DFT results

cubic KNbO3 (potassium niobium oxide) (Pm-3m); PET-OMat-S+D3(BJ) (machine-learned potential); unit cell volume (5 atoms) 65.59 Å³
rhombohedral CdMgSe2 (R3m); PET-OMat-S+D3(BJ) (machine-learned potential); unit-cell volume (hexagonal axes) 654.5 Å³; number of formula units Z 6; volume per atom 27.27 Å³
Fe3Al (Fm-3m); BLYP; unit cell volume (16 atoms) 195.8 Å³
hexagonal Bi2Tl (P6/mmm); revPBE; cell volume (Z = 1) 100.1 Å³; volume per atom 33.37 Å³
Y2Na2S2TeSe (Amm2); PBEsol; conventional cell volume (16 atoms) 391.3 Å³
orthorhombic Sn3K4Se8 (Ccce); r²SCAN+rVV10; unit-cell volume 1855 Å³; number of formula units Z 4
InAl4N2Sb3 (R3m); HSE06; volume of the unit cell (hexagonal axes) 657.8 Å³; number of atoms in the cell 30; volume per atom 21.93 Å³
tetragonal PbMgO2 (P4mm); MACE-MPA-0+D3(BJ) (machine-learned potential); conventional cell volume (4 atoms) 67.97 Å³
tetragonal BiSeO (I4/mmm); SevenNet-0 (machine-learned potential); conventional cell volume 252.1 Å³; number of atoms in the cell 12; volume per atom 21.01 Å³
monoclinic Cu4KRbCl4I2 (Pm); PBEsol; cell volume 306.2 Å³; number of formula units Z 1
tetragonal Pt4Ni5 (I4/mmm); r2SCAN; unit cell volume 233.1 Å³; number of formula units Z 2
orthorhombic Au3Ho (Pmmn); r2SCAN; conventional cell volume 156.1 Å³; number of formula units Z 2
monoclinic Ti2GeSiO8 (C2/m); r2SCAN; unit-cell volume 228.3 Å³; number of formula units Z 2
SnGe2Te2Se (P1); SevenNet-l3i5 (machine-learned potential); conventional cell volume (12 atoms) 345.1 Å³
trigonal OsNiSrO6 (P312); r²SCAN+U; cell volume V (Z = 1) 122.3 Å³; volume per atom 13.59 Å³
Sb2Te3 (Pnma); PBE+D3(BJ); volume of the conventional unit cell 633.0 Å³; number of atoms in the cell 20; volume per atom 31.65 Å³
orthorhombic AgNa2RbO2 (Pnnm); PBEsol; unit-cell volume (Z = 2) 226.1 Å³
h-boron nitride (P63/mmc); vdW-DF2; unit cell volume (Z = 2) 38.12 Å³
orthorhombic Ga3AlAs2Bi2 (Pmm2); optB88-vdW; volume of the conventional unit cell (8 atoms) 226.0 Å³
orthorhombic AlGaPSb (Pmm2); PBEsol; unit cell volume (4 atoms) 97.14 Å³
AgLiCdSiSe4 (I-4); vdW-DF3-opt1; cell volume V (16 atoms) 389.1 Å³
monoclinic LaN2 (C2/c); r2SCAN; cell volume 176.0 Å³; number of formula units Z 4; volume per atom 14.67 Å³
hexagonal SbNbO4 (P-6m2); PBE+D3(BJ); unit cell volume 78.02 Å³; number of formula units Z 1; volume per atom 13.00 Å³
tetragonal Ru4Nb3Ta (P4/mmm); r2SCAN; unit cell volume 126.8 Å³; number of atoms in the cell 8